Crystal, Space group, Functional, Remark, Result
Ge5Se7, "C2/m, no. 12", PET-OMat-S (machine-learned potential), doubtful: it relaxed to a cell whose proportions differ from the given one's by over 8%, cell volume V (Z = 2) 599.3 Å³
InGa4N5, R3m, GGA-PBEsol, -, unit-cell volume (hexagonal axes) 364.8 Å³; number of formula units Z 3
AgCuZn2Au2Si2Te8, "P-4, no. 81", r²SCAN, -, volume of the unit cell (Z = 1) 458.4 Å³
Ca2ZnSi2O7, "P-421m, no. 113", r2SCAN+rVV10, -, volume of the conventional unit cell 301.0 Å³; number of atoms in the cell 24
Al5GaSn, "P4/mmm, no. 123", PET-OMAD-S (machine-learned potential), -, unit cell volume (Z = 1) 132.9 Å³
τ-Hf2Ni21B6, -, GGA-PBE, -, unit cell volume (Z = 4) 1177 Å³; volume per atom 10.15 Å³
WPdGe, "P-62m, no. 189", MACE-MPA-0 (machine-learned potential), -, unit cell volume (Z = 3) 134.8 Å³; volume per atom 14.98 Å³
PaO2I, "C2/m, no. 12", r2SCAN+rVV10, -, cell volume (Z = 8) 702.7 Å³; volume per atom 21.96 Å³
Cu2ZnSnS4 (CZTS), "I-4, no. 82", r²SCAN, -, unit cell volume (16 atoms) 317.3 Å³
Au4In4SnSb3, Amm2, GGA-PBEsol, -, unit cell volume 586.8 Å³; number of formula units Z 2
Mg2Hg2SeS3, "Pm, no. 6", GGA-PBEsol, -, unit cell volume (8 atoms) 198.3 Å³; volume per atom 24.79 Å³
A15 Mo3Ga, "Pm-3n, no. 223", r²SCAN, -, volume of the conventional unit cell 120.5 Å³; number of atoms in the cell 8